Crystal	Theory	Remark	Result
rhombohedral BaGeF6(11-20)/C54 RuAl2(001) junction	r²SCAN+rVV10	-	work per unit area to separate the interface into two free surfaces 0.399 J m-2; shortest film–substrate distance 2.42 Å; interfacial dipole -0.452 eV
I4/m Nb5Se4(100) on Pm-3m LaMg(110)	r²SCAN+rVV10	-	work per unit area to separate the interface into two free surfaces 1.30 J m-2; shortest film–substrate distance 2.66 Å; ΔΦ (Nb5Se4 relative to LaMg) 0.734 eV
I-42d AgAlS2(101) on C2/c LaNbO4(22-1)	r²SCAN+rVV10	-	work per unit area to separate the interface into two free surfaces 1.18 J m-2; shortest film–substrate distance 1.76 Å; interfacial dipole 1.46 eV
film of In(101) on V-terminated V2AlC(0001)	r²SCAN+rVV10	-	reversible work per unit area to separate the interface into two free surfaces 3.14 J m-2; work of adhesion (capped at twice the metal surface energy) 1.03 J m-2; equilibrium contact angle 0 degrees; equilibrium interfacial distance d_0 2.33 Å
hexagonal AuSn(10-11)/monoclinic Ti8Se3(20-1) junction	r²SCAN+rVV10	-	work per unit area to separate the interface into two free surfaces 3.50 J m-2; shortest film–substrate distance 2.68 Å; ΔΦ (AuSn relative to Ti8Se3) 0.96 eV
monoclinic Pd7Se2(001)/monoclinic Al2O3(100) junction	r²SCAN+rVV10	this method failed a lab check: work of separation	work per unit area to separate the interface into two free surfaces 0.71 J m-2
orthorhombic NiSi(111)/tetragonal KAgO(110) junction	r²SCAN+rVV10	this method failed a lab check: work of separation	work per unit area to separate the interface into two free surfaces 1.11 J m-2
tetragonal NbP(001)/cubic Fe(110) junction	r²SCAN+rVV10	-	work per unit area to separate the interface into two free surfaces 4.38 J m-2
rutile-type IrO2(110)/cubic Ge(100) junction	r²SCAN+rVV10	this method failed a lab check: work of separation	work per unit area to separate the interface into two free surfaces 2.38 J m-2
TaN(10-11) (P-62m)/t-HfO2(100) junction	r²SCAN+rVV10	this method failed a lab check: work of separation	work per unit area to separate the interface into two free surfaces 1.90 J m-2
cubic LaP(100)/half-Heusler YPtSb(100) junction	r²SCAN+rVV10	-	work per unit area to separate the interface into two free surfaces 1.18 J m-2; shortest film–substrate distance 2.58 Å; interfacial dipole -0.68 eV
rock-salt ThGe(100)/tetragonal Ta2Se(001) junction	r²SCAN+rVV10	-	work per unit area to separate the interface into two free surfaces 0.72 J m-2; shortest film–substrate distance 3.04 Å; ΔΦ (ThGe relative to Ta2Se) 0.12 eV